DFT results

When rhombohedral CaLuTeSe (R3m, no. 160) is calculated with PET-OMat-S (machine-learned potential), the unit cell volume (hexagonal axes) is 321.7 Å³ and the number of formula units Z is 3. We ran r2SCAN on orthorhombic SrPtSn3 (Fmm2, no. 42) and found that its cell volume is 525.9 Å³ and its number of formula units Z is 4. When Al3P2As (P3m1) is calculated with PBE+D3(BJ), the volume of the conventional unit cell (6 atoms) is 126.7 Å³. We ran PET-MAD-S 1.6 (machine-learned potential) on orthorhombic Pb3SSe2 (Immm, no. 71) and found that its conventional cell volume is 343.5 Å³, its number of atoms in the cell is 12 and its volume per atom is 28.63 Å³. When MgZnO2 (Pmn21) is calculated with rigid-ion Morse (force field), the unit cell volume (8 atoms) is 98.98 Å³. When CuPt-ordered Ga2PAs (R3m) is calculated with LDA, the conventional cell volume (hexagonal axes) is 249.4 Å³ and the number of formula units Z is 3. When hexagonal TiTaCo6 (P-6m2, no. 187) is calculated with PBEsol, the volume of the unit cell is 90.45 Å³ and the number of formula units Z is 1. We ran PBEsol on tetragonal SrLa3LiMg (I4/mmm, no. 139) and found that its conventional cell volume (Z = 4) is 805.0 Å³ and its volume per atom is 33.54 Å³.